Task: estimate the r2SCAN+U result for beryllium cobalt oxide (BeCo2O4) (#227).
Answer: net moment 0.0 μB/atom

Q: What does r2SCAN+D4 give for YBi2Se4 (R-3m)?
A: The net moment is 0.0 μB/atom.

Q: What does r2SCAN+U give for rubidium neptunium fluoride (RbNpF6) (#148)?
A: The net moment is 0.2 μB/atom.

Task: estimate the r²SCAN result for the Ni-Pd-Au compound Ni2Pd3Au (#99) (remark: the magnetic order is undecided).
Answer: net moment 0.0 μB/atom